tetragonal Mn₃CuPo₄ (P4̄2m, No. 111)
functional: r2SCAN with spin-orbit coupling in second variation
orbital moment m_L of the most magnetic atom calculated with r²SCAN: 0.063 Bohr magnetons

tetragonal NbGaSb (P4/nmm, No. 129)
functional: r²SCAN
Sb 5s orbital occupancy per atom: 1.5
barycentre of the filled part of the Sb 5s band referenced to the Fermi energy: -9.47 eV
Sb 5p orbital occupancy per atom: 3.3
barycentre of the filled part of the Sb 5p band referenced to the Fermi energy: -3.10 eV

Np6PuO12 (P-1)
functional: r2SCAN+U
formation energy from the elements: -3.53 eV/atom

triclinic CaZrGeO₅ (P1̄, No. 2), 300 K
functional: r²SCAN
a-axis lattice thermal conductivity: 2.6 W m⁻¹ K⁻¹
phonon thermal conductivity along b: 2.9 W m⁻¹ K⁻¹
phonon thermal conductivity parallel to c: 2.7 W m⁻¹ K⁻¹